| crystal | symmetry | theory | remark | result |
|---|---|---|---|---|
| Mg6IrAg2 | P-3m1 | PBEsol | - | volume of the unit cell (9 atoms) 162.8 Å³ |
| Pt2B | P6_3/mmc | r2SCAN | - | volume of the unit cell 76.69 Å³; number of atoms in the cell 6; volume per atom 12.78 Å³ |
| BaNi2Ga2 | I4/mmm | vdW-DF-cx | doubtful: it relaxed to a cell whose proportions differ from the given one's by over 8% | volume of the unit cell 184.1 Å³; number of atoms in the cell 10 |
| Ca2Hf3O8 | C2/m | r2SCAN | - | volume of the unit cell (Z = 2) 366.1 Å³; volume per atom 14.08 Å³ |
| BaCuPH | P4/nmm | r2SCAN+rVV10 | - | volume of the unit cell (Z = 2) 151.1 Å³; volume per atom 18.89 Å³ |
| Mg3Nb2O8 | C2/m | r2SCAN | - | volume of the unit cell (26 atoms) 306.3 Å³; volume per atom 11.78 Å³ |
| ScPd2AuZn2 | P-3m1 | r2SCAN | - | volume of the unit cell (6 atoms) 94.26 Å³ |
| Rb2LiIrI6 | P-3m1 | HSE06 | - | volume of the unit cell 402.9 Å³; number of formula units Z 1 |
| Ti7Ta5Pd16 | P4/mmm | r2SCAN | - | volume of the unit cell 439.6 Å³; number of formula units Z 1 |
| Li15Cu8Si6 | P-3 | BEEF-vdW | - | volume of the unit cell 406.6 Å³; number of formula units Z 1 |
| VCr2Mn3 | P4/mmm | PBEsol | - | volume of the unit cell 65.78 Å³; number of atoms in the cell 6; volume per atom 10.96 Å³ |
| In2Ga6TeSe7 | P3m1 | PET-OMAD-S+D3(BJ) (machine-learned potential) | - | volume of the unit cell 393.0 Å³; number of formula units Z 1; volume per atom 24.56 Å³ |
| Nb2RuCu | P4mm | PBEsol | - | volume of the unit cell 60.40 Å³; number of formula units Z 1 |
| Cd2AlIn3O8 | R-3m | r2SCAN | - | volume of the unit cell (hexagonal axes, 42 atoms) 545.5 Å³ |
| SrCa3O4 | Pm-3m | r2SCAN | - | volume of the unit cell 117.7 Å³; number of formula units Z 1 |
| TaNbV2Al2 | Imm2 | r2SCAN+SOC | - | volume of the unit cell (12 atoms) 185.5 Å³ |
| Sr2Bi2O7 | C2/m | r2SCAN | - | volume of the unit cell (Z = 2) 429.6 Å³; volume per atom 19.53 Å³ |
| Hf3Ni2Sn3 | Cmcm | PBE | - | volume of the unit cell 612.8 Å³; number of formula units Z 4; volume per atom 19.15 Å³ |
| AuZnGa | F-43m | r2SCAN | - | volume of the unit cell (Z = 4) 220.2 Å³; volume per atom 18.35 Å³ |
| V2MnCoSb2 | R3m | PBE+U | - | volume of the unit cell (hexagonal axes) 296.7 Å³; number of atoms in the cell 18; volume per atom 16.48 Å³ |
| HgZn7Se7S | Pm | Stillinger-Weber (force field) | - | volume of the unit cell 368.6 Å³; number of atoms in the cell 16; volume per atom 23.03 Å³ |
| Pt4Cu2ZnAl | P4/mmm | r2SCAN | - | volume of the unit cell 110.2 Å³; number of formula units Z 1; volume per atom 13.77 Å³ |
| Hf2Zr3N4 | P-3m1 | PBEsol | - | volume of the unit cell 116.5 Å³; number of atoms in the cell 9 |
| La2Sc3P4As | Imm2 | HSE06 | - | volume of the unit cell 454.7 Å³; number of formula units Z 2; volume per atom 22.74 Å³ |